Simulation summary

| Compound | Symmetry | Functional | Unit cell volume (10 atoms) [Å³] |
|---|---|---|---|
| Ba2SnPbO6 | P4/mmm | PBEsol | 148.4 |